Formula  Symmetry  Case  Theory  Result
Cl<sub>6</sub>CoPdRb<sub>2</sub>  R-3m, no. 166  -  r²SCAN+U  mean Bader charge (Rb) 0.88 e; mean Bader charge (Co) 1.27 e; mean Bader charge (Pd) 0.89 e; mean Bader charge (Cl) -0.65 e
Zr3Cu4  I4/mmm  -  r²SCAN  states at the Fermi level 0.38 per eV per atom
CaIr4In2Ge4  I-42m  -  r²SCAN  electrons per atom (filled shells, Ir 5d) 8.1; band centre from the valence band top (filled shells, Ir 5d) -3.19 eV; electrons per atom (filled shells, In 5s) 1.2; band centre from the valence band top (filled shells, In 5s) -5.63 eV; electrons per atom (filled shells, In 5p) 1.9; band centre from the valence band top (filled shells, In 5p) -3.90 eV
CrNiO<sub>6</sub>Te  P-31c, no. 163  -  r²SCAN+U  magnetic moment 0.00 μB/atom
Y3InS6  Cmc21  -2.25% uniaxial strain along [100], other dimensions held  HSE  mean distance to the nearest neighbour 2.561 Å; shortest distance from S to its first shell of neighbours 2.415 Å; longest distance from S to its first shell of neighbours 2.901 Å
CaMg14Sn  Amm2  -  r²SCAN  states at the Fermi level 0.42 per eV per atom
AlIr<sub>5</sub>Nb<sub>4</sub>  P4/mmm, no. 123  -  r²SCAN  permittivity at 633 nm (ε1) 13; permittivity at 633 nm (ε2) 22
NbV<sub>2</sub>  Fd-3m, no. 227  -  r²SCAN  colour CIELAB (L*) 84; colour CIELAB (a*) -2; colour CIELAB (b*) 2; colour CIELAB (C*) 3
CuPtY<sub>2</sub>  P2<sub>1</sub>/m, no. 11  -  r²SCAN  states at the Fermi level per eV per atom of its element (Y 4d) 0.79; states at the Fermi level per eV per atom of its element (Pt 5d) 0.11; states at the Fermi level per eV per atom of its element (Cu 3d) 0.055
Am<sub>2</sub>(CO<sub>3</sub>)<sub>2</sub>(C<sub>2</sub>O<sub>4</sub>)·2H<sub>2</sub>O  Amm2, no. 38  -  r²SCAN  site moments (Am) 5.58 μB
AlPd<sub>2</sub>Sc<sub>4</sub>Zn  R-3m, no. 166  -  r²SCAN  interband ε2 (0.5 eV) 61; interband ε2 (0.75 eV) 19; interband ε2 (1 eV) 9.7; interband ε2 (1.25 eV) 9.0; interband ε2 (1.5 eV) 8.2; interband ε2 (2 eV) 8.3
C11H10Cl2N4OZn  Fdd2  -  r²SCAN+rVV10 and r²SCAN  electron Frohlich coupling 8.94; mean longitudinal polar phonon 29 meV